Computed values

SrMg5Se6 (C2/m) by HSE06 => unit cell volume (Z = 2) 529.1 Å³
Au3Cu (I4/mmm) by vdW-DF3-opt2 => unit cell volume (Z = 2) 129.0 Å³
VPt2Al4 (R-3m) by MACE-MPA-0 (machine-learned potential) (remark: not the ground state) => unit cell volume (hexagonal axes) 322.7 Å³, number of formula units Z 3, volume per atom 15.37 Å³
AgCdAsS3 (Cc) by optB88-vdW => unit cell volume (24 atoms) 541.5 Å³, volume per atom 22.56 Å³